Computed values

Within r²SCAN, La7Sb (space group Fm-3m, No. 225) is found to have a bare intraband plasma frequency ħω_p of 3.11 eV, a lowest plasmon energy of 10.01 eV, a plasmonic FOM (−Re ε/Im ε) at 633 nm of 0.81, a solar absorptance of an opaque sample of 25 %, a T_lum (film thickness 10 nm) of 24 % and a mean ε2 over 800–2500 nm (interband only, no Drude term) of 73.
Within r²SCAN, defect chalcopyrite manganese thiogallate is found to have a V_zz at the Mn nucleus of 1.95 ×10²¹ V/m², an EFG asymmetry parameter η at the Mn site of 0.00, a Mn quadrupolar coupling constant C_Q (absolute value) of 15.6 MHz, a max. NQR freq. (Mn) of 4.67 MHz, a V_zz at the S nucleus of -9.82 ×10²¹ V/m² and an EFG asymmetry parameter η at the S site of 0.73.
W2TiSiC4 (space group P3m1) (+2% biaxial strain in the (0001) plane) was studied in PBEsol (remark: without LO-TO splitting), where its highest phonon wavenumber at q = 0 (without LO–TO splitting) equals 701 1/cm.
Ru5Mg2B4 (space group Pbam, No. 55) was studied in r²SCAN, where its E_f equals -0.39 eV per atom.
Y3GeTe2 (space group P-3m1) was studied in r2SCAN+rVV10, where its bandgap calculated with spin–orbit coupling (SOC) equals 0.00 eV.
Substitutional antimony on the tellurium site (Sb_Te) in NbAu3Te4 (space group P-43m, No. 215) (growth conditions giving the lowest defect formation energy) was studied in r2SCAN+rVV10 with HSE06 band edges, where its formation energy ΔE_f with the Fermi level at the center of the bandgap equals 0.47 eV.
Within HSE06, Tl2Ni3S4 (space group Fmmm) is found to have a computed E_g (direct) of 1.53 eV, a bandgap calculated with spin–orbit coupling (SOC) of 1.28 eV and a computed spin-orbit-corrected direct band-gap energy of 1.45 eV.
Within PBEsol, the (001) surface of Ba2Sr8Mg (space group C2/m) (8.7 Å film) is found to have a DOS within ~0.2 eV of E_F of 1.603 states/eV per atom.
MnAlF5 (space group Immm) (+2.4% biaxial strain in the (100) plane, other dimensions held) was studied in HSE06, where its highest spin moment of any atom equals 4.467 μB, its strain energy E_s equals 10.63 meV per atom and its average in-plane normal stress (+ tensile, − compressive) equals 5.422 GPa. In experiments on unstrained MnAlF5 (phase not stated), the ordered moment is 4.05 μB (for Mn, 1.2 K).
Within PBEsol, ZrTiTe2 (space group P-6m2) (1 + 1 superlattice) is found to have a DOS within ~0.4 eV of E_F of 0.385 states/eV per atom.
Hydrogen at an interstitial site (H_i) in SnZn2SiP4 (space group I-4, No. 82) (growth conditions giving the lowest defect formation energy) was studied in r2SCAN with HSE06 band edges, where its formation energy ΔE_f with the Fermi level at the center of the bandgap equals 1.63 eV.
RhCuAg2F6 (space group P21/c, No. 14) was studied in r²SCAN, where its C46 equals -0.1 GPa.